Within DFT (r2SCAN), NiPt2Sc2Zn (Ibam) is found to have a states at the Fermi level of 0.37 per eV per atom.